Simulation summary

Ba2GeSe4 (P2_1/m, No. 11), hole carriers
functional: HSE06 + spin-orbit coupling
300 K Seebeck coefficient when doped to 1e+18 carriers per cubic centimeter: 493 uV/K
300 K Seebeck coefficient when doped to 1e+19 carriers per cubic centimeter: 298 uV/K
300 K Seebeck coefficient when doped to 1e+20 carriers per cubic centimeter: 131 uV/K
300 K Seebeck coefficient when doped to 1e+21 carriers per cubic centimeter: 28 uV/K

MgAu2(SO4)4 (Fdd2, No. 43)
functional: r2SCAN
largest electro-optic tensor element rij: 1.14 pm/V
maximum electro-optic figure of merit n³r: 8.16 pm/V
largest electro-optic n³r normalised to the permittivity along the field: 1.24 pm/V

FeP4 (C2/c)
functional: HSE06
calculated E_gap: 1.91 eV
experiment: FeP4 (monoclinic, P21/c): band gap 0.32 eV (300 K, thermal gap, twice the resistivity activation energy, resistivity vs temperature)

BaCu(PO4)Cl (P2_12_12_1, No. 19)
functional: r2SCAN
energy above hull (E_hull): 0.0 meV/atom
cohesive energy (E_coh): 5.09 eV/atom
density: 4.40 g/cm^3

K3PaPu2Te6 (C2/m)
functional: r2SCAN+rVV10
μ0M: 0.32 T
P(EF): 100 %

Cs2CaI3Br (Immm, No. 71)
functional: r2SCAN+rVV10
ΔE(VB1–VB2): 0.00 eV

FrCrVF6 (Imma, No. 74)
functional: r2SCAN+U
shortest Cr–F distance: 1.92 Å
shortest V–F distance: 2.05 Å
shortest Fr–F distance: 3.09 Å

ZrIrCuZn (I-4m2, No. 119)
functional: PET-OMat-S (machine-learned potential)
formation energy from the elements: -0.41 eV/atom

Ca2AgSi3 (Fmmm, No. 69)
functional: r2SCAN
r2SCAN square-wire resistivity ρ (w = 8 nm, T = 300 K, any SOC correction included): 85.7 μΩ cm
τ_Drude (300 K, r2SCAN, SOC-corrected where applicable): 28.2 fs
phonon-limited resistivity at 77 K from the Ziman formula (r2SCAN, including any spin-orbit correction): 6.33 μΩ cm
unscreened free-carrier plasma energy (r2SCAN meta-GGA, any SOC correction included): 1.93 eV
phonon-limited temperature coefficient of resistivity α (300 K): 0.383 % per K
resistivity anisotropy ρ_max/ρ_min (r2SCAN, with any spin-orbit correction): 2.38

Sc3Sb2S (P-3m1)
functional: Eliashberg theory (on r2SCAN's linear response, with PBEsol's spin-orbit correction)
linear specific heat coefficient γel (r2SCAN, incl. any SOC correction): 5.93 mJ/(mol K²)
anisotropic Eliashberg Tc (r2SCAN, with any spin-orbit correction): 0.0 K
r2SCAN electron-phonon coupling constant λ including any spin-orbit correction: 0.31
r2SCAN superconducting transition temperature from isotropic Eliashberg theory including any spin-orbit correction: 0.0 K
λ × mean-squared phonon energy: 145 meV²
ω_log (r2SCAN, with any SOC correction): 19.2 meV

BaRhRuO6 (P312), at 600 K
functional: r2SCAN
50% thermal conductivity accumulation frequency: 67 cm⁻¹
90% thermal conductivity accumulation frequency: 278 cm⁻¹

Nb-for-Ni substitution at the NiSi/Si interface, NiSi(010) ∥ Si(001), 1.69×10¹⁴ atoms/cm²
functional: HSE06
remark: a lone dopant may differ; an idealized interface; the same calculation in r2SCAN failed its lab check
energy to transfer the dopant from the NiSi interior to the interface: -1.08 eV
electron barrier change due to interface doping, ΦBn(doped) − ΦBn(clean): 0.04 eV